First-principles data

| Crystal | Space group | Functional | Result |
|---|---|---|---|
| MgSiO<sub>4</sub>H<sub>2</sub> | Pm | r²SCAN+D3 | unit cell volume (Z = 1) 57.04 Å³ |
| CuSbOTe | Pbcm | DFT (r2SCAN) | conventional cell volume (Z = 8) 637.8 Å³ |
| cubic barium chloride | Fm-3m | DFT (PBE) | unit cell volume 403.9 Å³; number of formula units Z 4; volume per atom 33.66 Å³ |
| InSn<sub>2</sub>Te<sub>4</sub> | P2/m | MACE-MPA-0 (machine-learned potential) | cell volume V 236.2 Å³; number of formula units Z 1; volume per atom 33.75 Å³ |
| Pd<sub>5</sub>Co | Cmmm | DFT (r2SCAN) | unit-cell volume 173.8 Å³; number of formula units Z 2 |
| Pb3F5I | Cmc21 | DFT (r2SCAN) | cell volume V 730.2 Å³; number of formula units Z 4; volume per atom 20.28 Å³ |
| Ga<sub>5</sub>P<sub>4</sub>Sb | I-4m2 | GFN1-xTB (tight binding) | cell volume 473.8 Å³; number of formula units Z 2; volume per atom 23.69 Å³ |
| Pb<sub>4</sub>S<sub>3</sub> | R-3m | DFT (PBEsol) | unit cell volume (hexagonal axes) 551.7 Å³; number of formula units Z 3; volume per atom 26.27 Å³ |
| BaSr2(PO4)2 | R-3m | hybrid DFT (HSE06) | volume of the unit cell (hexagonal axes, Z = 3) 524.2 Å³ |
| Cs<sub>4</sub>B<sub>6</sub>Bi<sub>5</sub>Sb<sub>6</sub> | R3 | hybrid DFT (HSE06) | conventional cell volume (hexagonal axes) 4578 Å³; number of atoms in the cell 126 |
| La4MgNi | F-43m | DFT (PBEsol) | unit cell volume 2755 Å³; number of atoms in the cell 96; volume per atom 28.70 Å³ |
| ZrSiO4 | P-421m | r²SCAN+D3(BJ)-ATM | volume of the unit cell (Z = 2) 121.5 Å³; volume per atom 10.13 Å³ |
| Cs2Cu2HfTe4 | P42/mcm | DFT (PBE) | conventional cell volume 625.1 Å³; number of atoms in the cell 18; volume per atom 34.73 Å³ |
| ZrB<sub>3</sub> | R-3m | DFT (r2SCAN) | unit-cell volume (hexagonal axes, 24 atoms) 234.7 Å³ |
| Ta2V3Re | R-3m | DFT (PBEsol) | unit cell volume (hexagonal axes, Z = 3) 269.5 Å³; volume per atom 14.97 Å³ |
| PtFeSrP<sub>2</sub> | I-4m2 | DFT (PBEsol) | volume of the unit cell 173.3 Å³; number of atoms in the cell 10 |
| WTa<sub>4</sub>Hf | C2/m | DFT (r2SCAN) | conventional cell volume 219.0 Å³; number of formula units Z 2 |
| B2 LuZn | Pm-3m | DFT (r2SCAN) | conventional cell volume (Z = 1) 41.72 Å³ |
| Sb<sub>2</sub>O<sub>6</sub>S | C2/c | DFT (r2SCAN) | cell volume V 511.9 Å³; number of atoms in the cell 36; volume per atom 14.22 Å³ |
| MoRe<sub>2</sub>Ti<sub>5</sub> | Pmm2 | DFT (r2SCAN) | unit-cell volume 127.6 Å³; number of formula units Z 1; volume per atom 15.95 Å³ |
| wurtzite CdS | P63mc | Stillinger-Weber (force field) | cell volume V 99.33 Å³; number of formula units Z 2 |
| HgMnRbCsF<sub>6</sub> | F-43m | DFT (PBE) | volume of the conventional unit cell (Z = 4) 866.3 Å³; volume per atom 21.66 Å³ |
| In2PSb | R3m | MACE-MPA-0 (machine-learned potential) | unit cell volume (hexagonal axes, 12 atoms) 374.4 Å³ |
| Bi<sub>3</sub>PtNi | P2<sub>1</sub>/m | DFT (LDA) | cell volume V (Z = 2) 225.2 Å³; volume per atom 22.52 Å³ |
| Na<sub>2</sub>KBN<sub>2</sub> | I4/mmm | PBEsol+D3(BJ) | volume of the unit cell 174.5 Å³; number of formula units Z 2 |
| Mn<sub>2</sub>MgNaGeAs | P4mm | DFT (r2SCAN) | cell volume (Z = 1) 112.7 Å³ |
| VSn<sub>2</sub>O<sub>5</sub> | C2/m | r²SCAN+U+rVV10 | volume of the unit cell 191.5 Å³; number of atoms in the cell 16 |
| Al3InGa2As6 | P1 | DFT (PBE) | volume of the conventional unit cell (12 atoms) 296.5 Å³ |
| Eu3Al2As4 | C2/c | PBE+U | cell volume 965.5 Å³; number of atoms in the cell 36 |
| Sc<sub>5</sub>BN<sub>6</sub> | P3m1 | DFT (PBEsol) | volume of the unit cell (Z = 1) 155.1 Å³ |
| SnMg<sub>6</sub>Ba<sub>2</sub>Si<sub>2</sub> | Cm | SevenNet-l3i5 (machine-learned potential) | unit-cell volume (44 atoms) 1223 Å³ |
| Sn<sub>3</sub>Ag<sub>12</sub>Sb | Pmm2 | DFT (r2SCAN) | unit cell volume (16 atoms) 303.5 Å³ |